Computed values

Calculations on TiFe in Pm-3m, no. 221 with r2SCANh yield a net magnetic moment of 0.63 μB/formula unit.

Calculations on Na3Pa2ZrTe6 in C2/m, no. 12 with r2SCAN+rVV10 yield a magnetic moment of 0.00 μB per formula unit.

With r2SCAN+U+rVV10, we obtain for Mg2VBr6 in C2/m, no. 12 a net magnetic moment per formula unit of 0.00 μB.

With r2SCAN, we obtain for sodium hexafluorohafnate in P-1, no. 2 a total spin moment per formula unit of 0.00 μB.